formula & space group & functional & highest polar LO phonon frequency [1/cm] \\
\hline
LaCu$_3$Co$_4$O$_{12}$ & Im$\bar{3}$, cubic & r2SCAN+U & 688 \\
CaBiCoO$_5$ & P2$_1$/c, monoclinic & r2SCAN+U and HSE06 & 702 \\
CaGaO(BO$_3$) & Ccc2, orthorhombic & r²SCAN & 1369 \\
AgCd$_2$GaS$_4$ & I$\bar{4}$2m, tetragonal & r²SCAN & 362 \\
CdGaSbS & R3m & r2SCAN and r2SCAN+rVV10 & 344 \\
MnTe2O5 & Pbcn & r2SCAN+U and HSE06 & 782 \\